{"compound": "Sr₂MgReN₄", "space_group": "P2₁/m", "method": "r2SCAN", "E_hull [meV per atom]": 5, "cohesive energy (E_coh) [eV/atom]": 4.91, "electronic density of states at the Fermi level N(E_F) [per eV per atom]": 0.14, "unrenormalized Sommerfeld coefficient γ_0 [mJ/(mol K²)]": 2.72, "density ρ [g/cm³]": 6.02, "formation enthalpy with spin-orbit coupling [eV/atom]": -0.908}
{"compound": "Cr₂NiRu", "space_group": "I4/mmm", "method": "r2SCAN", "E_hull [meV per atom]": 83, "cohesive energy (E_coh) [eV/atom]": 4.40, "electronic density of states at the Fermi level N(E_F) [per eV per atom]": 1.05, "unrenormalized Sommerfeld coefficient γ_0 [mJ/(mol K²)]": 9.88, "density ρ [g/cm³]": 8.79}
{"compound": "Li₄RhIn", "space_group": "P2₁/m", "method": "r2SCAN", "E_hull [meV per atom]": 29, "cohesive energy (E_coh) [eV/atom]": 2.61, "electronic density of states at the Fermi level N(E_F) [per eV per atom]": 0.39, "unrenormalized Sommerfeld coefficient γ_0 [mJ/(mol K²)]": 5.52, "density ρ [g/cm³]": 4.40}
{"compound": "Hf₄ZrVN₄", "space_group": "Cm", "method": "PBEsol+DMFT", "γ [mJ/(mol K²)]": 15.75}
{"compound": "Zn₂MoO₅", "space_group": "C2/m", "method": "PET-MAD, harmonic, at constant volume, on a structure that the potential relaxed and DFT didn't", "constant-volume heat capacity C_V at 298 K (MLIP, harmonic approximation) [J/(mol K)]": 155.2}
{"compound": "CuV₄Se₈", "space_group": "F4̄3m", "method": "r2SCAN", "E_hull [meV per atom]": 9, "cohesive energy (E_coh) [eV/atom]": 4.12, "electronic density of states at the Fermi level N(E_F) [per eV per atom]": 0.57, "unrenormalized Sommerfeld coefficient γ_0 [mJ/(mol K²)]": 17.4, "density ρ [g/cm³]": 5.66}
{"compound": "Sc₈ZnGa₂", "space_group": "C2/m", "method": "r2SCAN", "E_hull [meV per atom]": 68, "cohesive energy (E_coh) [eV/atom]": 3.89, "electronic density of states at the Fermi level N(E_F) [per eV per atom]": 0.66, "unrenormalized Sommerfeld coefficient γ_0 [mJ/(mol K²)]": 17.1, "density ρ [g/cm³]": 3.94}
{"compound": "ordered NbW₀.₅Mo₀.₅", "space_group": "P4mm", "method": "PBEsol+DMFT", "γ [mJ/(mol K²)]": 2.894}
{"compound": "WMoSi₂C₄", "space_group": "P3m1", "method": "PBEsol+DMFT", "γ [mJ/(mol K²)]": 9.704}
{"compound": "Pd₅SnP", "space_group": "P4/mmm", "method": "PBEsol+DMFT", "γ [mJ/(mol K²)]": 7.637}
{"compound": "Sc2V3Rh", "space_group": "R-3m", "method": "PBEsol+DMFT", "γ [mJ/(mol K²)]": 31.584}
{"compound": "SrGa₄", "space_group": "I4/mmm", "method": "ab initio molecular dynamics (r2SCAN, at a learned potential's melting point)", "melting enthalpy ΔH_m from first-principles molecular dynamics [kJ/mol]": 110.0, "volume expansion on melting ΔV/V_s [%]": 11.8, "mean atomic volume of the crystal at the computed melting point from first-principles molecular dynamics [Å3/atom]": 22.97, "melt density from ab initio molecular dynamics at the calculated melting temperature [g/cm³]": 4.74, "AIMD mean atomic diffusivity in the liquid at the calculated T_m [10⁻⁵ cm²/s]": 3.3, "electronic density of states at the Fermi energy, N(E_F), in the molten state at the predicted melting temperature (ab initio MD) [per eV and atom]": 0.44}
{"compound": "Pd14AgSb", "space_group": "I4/mmm", "method": "r2SCAN, harmonic, at constant volume", "isochoric heat capacity at 298 K from r2SCAN harmonic lattice dynamics [J/(mol K)]": 384}
{"compound": "RbLiMn₂I₈", "space_group": "P3̄", "method": "r2SCAN+U+rVV10", "E_hull [meV per atom]": 139, "electronic density of states at the Fermi level N(E_F) [per eV per atom]": 0.60, "unrenormalized Sommerfeld coefficient γ_0 [mJ/(mol K²)]": 17.2, "density ρ [g/cm³]": 4.47, "formation enthalpy with spin-orbit coupling [eV/atom]": -0.816}
{"compound": "MgBePN3", "space_group": "Cm", "method": "PBEsol", "⟨ε_∞⟩": 4.489, "α_V/3 (300 K) [ppm/K]": 7.149, "mean Gruneisen parameter ⟨γ⟩ (300 K)": 1.457, "molar heat capacity at constant pressure and 300 K [J/(mol K)]": 89.10, "S at 298.15 K [J/(mol K)]": 63.06, "orientationally averaged refractive index in the long-wavelength limit": 2.119}
{"compound": "Ag₃Sn with 5/18 substitution of Ag atoms by Zn and 1/6 substitution of Sn atoms by Ga", "method": "r2SCAN", "relative formation volume [%]": -3.81, "formation enthalpy [eV/atom]": 0.0311, "ΔE vs. competing phases [eV/atom]": 0.0505}
{"compound": "La₄CoSn₂", "space_group": "P2₁/m", "method": "r2SCAN", "E_hull [meV per atom]": 62, "cohesive energy (E_coh) [eV/atom]": 4.44, "electronic density of states at the Fermi level N(E_F) [per eV per atom]": 0.51, "unrenormalized Sommerfeld coefficient γ_0 [mJ/(mol K²)]": 8.33, "density ρ [g/cm³]": 6.47, "formation enthalpy with spin-orbit coupling [eV/atom]": -0.593}
{"compound": "Zr₄Au₃", "space_group": "I4/mmm", "method": "r2SCAN, harmonic", "ratio of the frequencies just above and just below the lowest phonon gap in r2SCAN (1 for a gapless spectrum)": 1, "DFT-r2SCAN zero point energy [meV per atom]": 23.3, "DFT (r2SCAN) vibrational entropy at T = 298 K [J/(mol K)]": 287.7}
{"compound": "Ta₅VCo₁₀", "space_group": "Immm", "system": "+1.5% (001) biaxial strain", "method": "PBEsol+DMFT", "γ [mJ/(mol K²)]": 68.80}
{"compound": "Y3Mg3Ag2Au", "space_group": "P-62m", "method": "r2SCAN", "E_hull [meV per atom]": 11, "cohesive energy (E_coh) [eV/atom]": 3.39, "electronic density of states at the Fermi level N(E_F) [per eV per atom]": 0.82, "unrenormalized Sommerfeld coefficient γ_0 [mJ/(mol K²)]": 17.37, "density ρ [g/cm³]": 5.97, "formation enthalpy with spin-orbit coupling [eV/atom]": -0.439}
{"compound": "PtAu2Sn2Bi2", "space_group": "C2/m", "method": "r2SCAN", "E_hull [meV per atom]": 77, "cohesive energy (E_coh) [eV/atom]": 3.51, "electronic density of states at the Fermi level N(E_F) [per eV per atom]": 0.35, "unrenormalized Sommerfeld coefficient γ_0 [mJ/(mol K²)]": 5.74, "density ρ [g/cm³]": 12.1, "formation enthalpy with spin-orbit coupling [eV/atom]": -0.114}
{"compound": "Ba3CaSb2", "space_group": "Immm", "method": "r2SCAN+rVV10", "E_hull [meV per atom]": 53, "cohesive energy (E_coh) [eV/atom]": 3.50, "electronic density of states at the Fermi level N(E_F) [per eV per atom]": 0.37, "unrenormalized Sommerfeld coefficient γ_0 [mJ/(mol K²)]": 5.22, "density ρ [g/cm³]": 4.78, "formation enthalpy with spin-orbit coupling [eV/atom]": -1.087}
{"compound": "a-GaAsTe (atomic ratio Ga:As:Te = 10:16:74)", "method": "r2SCAN+rVV10", "remark": "a learned potential made the glass", "lattice vibrational entropy at room temperature [k_B per atom]": 5.79, "zero-point energy [meV per atom]": 19.4}
{"compound": "ZrNb2Tc3", "space_group": "P4/mmm", "method": "r2SCAN", "E_hull [meV per atom]": 0.0, "cohesive energy (E_coh) [eV/atom]": 6.66, "electronic density of states at the Fermi level N(E_F) [per eV per atom]": 0.40, "unrenormalized Sommerfeld coefficient γ_0 [mJ/(mol K²)]": 5.64, "density ρ [g/cm³]": 9.57}